Calculated properties

Within SevenNet-0 (machine-learned potential), rhombohedral Al2AsSb (R3m) is found to have a cell volume V (hexagonal axes) of 319.2 Å³ and a number of formula units Z of 3.
tetragonal PZT 50/50 (I4mm) was studied in PBE (remark: doubtful), where its unit-cell volume equals 281.5 Å³ and its number of atoms in the cell equals 20.
orthorhombic Rh2ZnB (Cmcm) was studied in PBEsol, where its cell volume (16 atoms) equals 186.6 Å³.
Within HSE06, cubic NiAlGe (F-43m) is found to have a conventional cell volume (12 atoms) of 174.5 Å³.
SnBiO4 (I-4m2) was studied in MACE-MPA-0 (machine-learned potential), where its unit-cell volume (12 atoms) equals 191.7 Å³.
tetragonal Ca2MgZnN (P4/mmm) was studied in LDA, where its volume of the unit cell (5 atoms) equals 96.06 Å³.
cubic CsLiSeO4 (F-43m) was studied in HSE06, where its unit cell volume equals 545.4 Å³ and its number of atoms in the cell equals 28.
Mg2HfZrNi4 (Cmmm) was studied in PBEsol, where its unit cell volume equals 234.8 Å³ and its number of atoms in the cell equals 16.
Within PBEsol, cubic MgAgZnSn (F-43m) is found to have a cell volume V (16 atoms) of 307.4 Å³.
Mg2MnTiN4 (P2/m) was studied in PBEsol, where its conventional cell volume (8 atoms) equals 74.32 Å³.
tetragonal Ag2Ni5 (I4/mmm) was studied in r2SCAN (remark: doubtful), where its unit cell volume (Z = 2) equals 174.3 Å³ and its volume per atom equals 12.45 Å³.
Within r2SCAN, monoclinic Cs3Mg2CoH9 (C2/m) is found to have a cell volume (Z = 2) of 474.0 Å³.
rhombohedral In5GaAlN7 (R3m) was studied in GFN1-xTB (tight binding), where its cell volume (hexagonal axes) equals 557.1 Å³ and its number of formula units Z equals 3.
orthorhombic dinickel phosphide (Pnma) was studied in PBEsol, where its cell volume (12 atoms) equals 130.0 Å³.
LaCrF6 (R-3m) was studied in r2SCAN+U, where its conventional cell volume (hexagonal axes) equals 292.1 Å³ and its number of atoms in the cell equals 24.
Ag2CdPbO4 (I-42m) was studied in PBEsol, where its volume of the conventional unit cell (16 atoms) equals 266.8 Å³.
Mo6CoCu (Pm-3) was studied in PBEsol, where its unit cell volume equals 113.6 Å³ and its number of atoms in the cell equals 8.
Within vdW-DF-cx, HZO (P-4m2) is found to have a volume of the conventional unit cell (6 atoms) of 66.83 Å³.
trigonal Y5N4 (P-3m1) was studied in LDA, where its cell volume V (9 atoms) equals 143.8 Å³.
Within r2SCAN+U, triclinic CaFe15ScGe7O32 (P1) is found to have a cell volume (56 atoms) of 617.1 Å³ and a volume per atom of 11.02 Å³.
Within r2SCAN, triclinic BaLaY3Si3O13 (P-1) is found to have a unit-cell volume (42 atoms) of 554.4 Å³.
tetragonal MgZrRuRh (P-42m) was studied in HSE06, where its cell volume V equals 254.4 Å³ and its number of atoms in the cell equals 16.
Within SevenNet-0+D3(BJ) (machine-learned potential), trigonal InGa7Se8 (P3m1) is found to have a cell volume of 406.3 Å³, a number of atoms in the cell of 16 and a volume per atom of 25.40 Å³.
tetragonal CeRuSbO (P4/nmm) was studied in PBEsol, where its conventional cell volume (8 atoms) equals 144.8 Å³.